r²SCAN+rVV10 predicts that Cs$_{4}$LaCe$_{3}$S$_{8}$ (R$\bar{3}$m) has a V/N of 31.7 Å^3/atom.
r2SCAN predicts that Ruddlesden-Popper SrGd$_{2}$Al$_{2}$O$_{7}$ (remark: has imaginary modes; without LO-TO splitting) has a highest Γ-point phonon frequency of 716 cm-1.
HSE06 gives OsAs4 (C2221) a calculated band gap of 1.05 eV.
HSE06 predicts that gallium(II) oxide (Imm2) has a calculated band gap of 2.82 eV.
r2SCAN gives K3Pa2NpN6 (C2/m) an atomisation energy per atom of 5.32 eV per atom, a mass density of 7.06 g/cm^3 and a formation energy E$_{f}$ calculated with spin–orbit coupling (SOC) of -1.317 eV per atom.
r²SCAN+rVV10 predicts that RbGd$_{2}$CuSe$_{4}$ (Cmcm) (at 600 K) has a phonon frequency below which 50% of the heat is carried of 35 cm-1 and a phonon frequency below which 90% of the heat is carried of 80 cm-1.
PBEsol predicts that Sn$_{3}$Ge$_{2}$SiN$_{8}$ (R3m) has a directionally averaged hole effective mass (harmonic mean) of 0.644 mₑ.
r²SCAN shifted to the HSE06 gap gives LiCr$_{5}$Se$_{8}$ (Cm) an index of refraction at 589 nm for light polarized 19° from the c-axis of 3.11, a refractive index n$_{b}$ at 589 nm of 3.42 and a refractive index at 589 nm in a direction 35° from the a axis of 3.58.
HSE06 gives Te$_{\mathrm{Si}}$ in a-Si$_{40}$N$_{40}$O$_{20}$ (remark: this method missed its lab check in oxides; a learned potential made the glass; only 3 of 6 sites gave a value) a SD of vertical charge transition level from E$_{VBM}$ across defect sites (q: +1 → 0) of 0.82 eV.
MACE-MPA-0+D3(BJ) (machine-learned potential) gives LiNbOsGe (F-43m) a min. optical phonon freq. at Γ (imag. as negative) of 182.0 cm-1.
r2SCAN gives Pd8Cu2In (C2/m) a ρλ along the worst axis of 16.8 ×10⁻¹⁶ Ω m².
r2SCAN predicts that Ti$_{2}$TaZn (P4/mmm) has an ε$_{1}$ at 633 nm of 1.7 and an imaginary dielectric function ε$_{2}$(633 nm) of 21.
r²SCAN+rVV10 with HSE06 band edges predicts that monolayer ZrSe$_{2}$ supported on Cu (111) (remark: this method failed a lab check: a barrier's change between two contacts, against spectra) has an electron Schottky barrier of 0.222 eV and a hole Schottky barrier of 0.820 eV.
r²SCAN+U+rVV10 gives KVCl$_{4}$ (I$\bar{4}$) a first-neighbor distance r(V–Cl) of 2.23 Å and a first-neighbor distance r(K–Cl) of 3.37 Å.
r2SCAN gives PdP2 (Pa-3) an electron effective mass m* of 0.16 mₑ.
r2SCAN gives HfZr$_{6}$Zn$_{2}$ (P$\bar{1}$) a reflectance (λ = 450 nm) of 57 %, a reflectance (λ = 550 nm) of 57 %, a reflectance (λ = 633 nm) of 61 % and a reflectance (λ = 650 nm) of 61 %.